DFT results

WSeTe/WSe₂ vdW heterojunction
functional: r²SCAN+rVV10 with HSE06 band edges
remark: this method failed a lab check: barrier for holes
hole barrier from the lower sheet into the upper: -0.539 eV

Cd₂OSe [I4̄2d, no. 122]
functional: HSE06 + spin-orbit coupling
undoped Seebeck coefficient with scattering by density of states (600 K): -632 μV/K
undoped Seebeck coefficient with scattering by density of states (900 K): -396 μV/K

BaS [Pm3̄m, no. 221]
functional: HLE17
hole mass (harmonic mean over directions): 0.593 m_e

In2Al4P3Sb3 [P3m1]
functional: WC
remark: doubtful: it includes the strain energy of another functional's geometry
formation energy: -0.22 eV per atom

Ga₂AlPSb₂ [P3m1, no. 156]
functional: PET-OMat-S (machine-learned potential)
lowest optical phonon at the zone centre (negative if imaginary): 39.75 cm⁻¹
mean lattice thermal conductivity at 300 K: 15.63 W/(m K)
lattice thermal conductivity across the c axis at 300 K: 16.60 W/(m K)
lattice thermal conductivity along the c axis at 300 K: 13.68 W/(m K)
mean lattice thermal conductivity at 300 K with a single isotope of each element: 15.84 W/(m K)

Sr₂NiCuP₂ [P6̄m2, no. 187]
functional: r²SCAN
resistivity from phonons at 300 K (in the basal plane): 14.85 μΩ cm
electron-phonon coupling constant λ: 0.218
electrons' mean free path at 300 K: 10.61 nm

V3OF11 [P21]
functional: r²SCAN+U+rVV10
largest spin moment within a sphere: 0.75 μB
mean spin splitting in the top 1 eV of filled states: 0.027 eV
mean spin splitting in the bottom 1 eV of empty states: 0.023 eV

MgNiRh₂B [P4/mmm, no. 123]
functional: r²SCAN
bulk modulus: 184 GPa